1. ordered Mg₀.₇₅Zn₀.₂₅Se (P4̄3m): first-order quasi-harmonic phonons in HSE06 (with r²SCAN's k-mesh correction) coefficient of linear thermal expansion α_L at room temperature, averaged over directions (HSE06 hybrid functional) 6.5 ppm/K, HSE06 mean CLTE, 300 K to 1000 K 7.2 ppm/K, HSE06-calculated mean Grüneisen constant at room temperature 0.66, HSE06-calculated thermal pressure slope α_V·K_T at room temperature 0.99 MPa/K, K_R (300 K, HSE06) 50.5 GPa, isobaric molar heat capacity at room temperature using the HSE06 hybrid functional 46.4 J/(mol K)
2. BeCdGe₂P₄ (I4̄): r2SCAN minimum optical phonon frequency ω_min at the Γ point (imaginary modes negative) 95.72 cm^-1, mean coefficient of linear thermal expansion at room temperature 5.410 ppm/K, Grüneisen constant γ at room temperature 0.752, molar heat capacity at constant pressure and 300 K 169.92 J/(mol K), entropy at 298.15 K 194.88 J/(mol K)
3. TiCr4Al (F-43m): r2SCAN energy above the convex hull 271 meV atom⁻¹, cohesive energy of the solid 3.58 eV/atom, N(E_F) 0.79 per eV per atom, γ_bare 11.16 mJ/(mol K²), D_calc 6.06 g/cm^3
4. CaLaPdCu (Amm2): r2SCAN energy above the convex hull 20 meV atom⁻¹, cohesive energy of the solid 3.97 eV/atom, N(E_F) 0.69 per eV per atom, γ_bare 6.52 mJ/(mol K²), D_calc 5.91 g/cm^3
5. YRh₂GaSi (P4/nmm): PBEsol+DMFT γ 7.050 mJ/(mol K²)
6. Sr₃LaMnCrO₈ (Amm2): r²SCAN+U entropy of lattice vibrations at 50 K 17 J/(mol K), entropy of lattice vibrations at 100 K 71 J/(mol K), entropy of lattice vibrations at 200 K 196 J/(mol K), entropy of lattice vibrations at 298 K 300 J/(mol K), entropy of lattice vibrations at 600 K 517 J/(mol K), entropy of lattice vibrations at 1000 K 687 J/(mol K)
7. LaRh2GaAs (P4/nmm): r2SCAN energy above the convex hull 75 meV atom⁻¹, cohesive energy of the solid 5.09 eV/atom, N(E_F) 0.81 per eV per atom, γ_bare 9.60 mJ/(mol K²), D_calc 8.77 g/cm^3
8. Ba₇Ge(BO₃)₆ (R3̄): r2SCAN isochoric heat capacity C_V at T = 50 K 138 J/(mol K), isochoric heat capacity C_V at T = 100 K 288 J/(mol K), isochoric heat capacity C_V at T = 200 K 454 J/(mol K), isochoric heat capacity C_V at T = 298 K 550 J/(mol K), isochoric heat capacity C_V at T = 600 K 694 J/(mol K), isochoric heat capacity C_V at T = 1000 K 755 J/(mol K)